Ac1 P1 in #225 (temperature: 900, bands: hse06, carriers: electrons, doping: 19) was studied in AMSET without the carriers' screening of phonons (r2SCAN's bands fitted to HSE06's, with spin-orbit coupling), where its AMSET thermopower at n = 10¹⁹ cm⁻³ and T = 900 K equals -270 μV K⁻¹, its maximum n-type power factor at 900 K (AMSET) equals 22.3 μW/(cm K²), its AMSET power factor at 900 K and optimal electron doping along the most favourable axis equals 22.3 μW/(cm K²), its AMSET peak σS² along the most favourable axis divided by σS² along the least favourable axis at equal n-type doping and 900 K equals 1.0 and its ZT at optimal n-type doping (T = 900 K, assumed κL) equals 0.95. chalcopyrite CuGaTe2 in I-42d was studied in AMSET without the carriers' screening of phonons (r2SCAN's bands fitted to HSE06's, with spin-orbit coupling), where its AMSET thermopower at n = 10¹⁹ cm⁻³ and T = 900 K equals -302 μV K⁻¹ and its electron POP scattering rate at 900 K (undoped crystal) equals 38.2 per ps.